Calculated properties

According to DFT-r2SCAN, FePd5Zn2 (Pbam) has a theoretical band gap of 0.00 eV.

According to DFT-HSE06, EuCm(PO4)2 (I-4m2) has a theoretical band gap of 2.65 eV.

According to DFT-HSE06, Y6NiI10 (P-1) has a theoretical band gap of 0.87 eV.

At the DFT-HSE06 level, Ti2Mo2C3N (Cmmm) shows a theoretical band gap of 0.00 eV.

According to DFT-HSE06, In2ZrF11 (Ibam) has a theoretical band gap of 3.02 eV.

According to DFT (LDA), Sc2Se3 (Immm) (-0.5% uniaxial strain along [010]) has a theoretical band gap of 0.52 eV. As measured, unstrained Sc2Se3 (Fddd) has a band gap of 2.13 eV.

At the DFT-HSE06 level, RbAmTe4 (P4/nbm) shows a theoretical band gap of 0.00 eV.

According to DFT (LDA), B3AlSb3As (Pmm2) has a theoretical band gap of 0.00 eV.

According to DFT-HSE06, MnRhTe(110) surface (F-43m) (4.3 Å thick) has a theoretical band gap of 0.00 eV.

According to HSE12s, NdHI2 (P6_3/mmc) has a theoretical band gap of 3.54 eV.

According to revPBE0, SrH2S2 (P-3m1) has a theoretical band gap of 5.42 eV.

At the DFT-HSE06 level, Ba3InGaGe2 (Imm2) shows a theoretical band gap of 0.00 eV.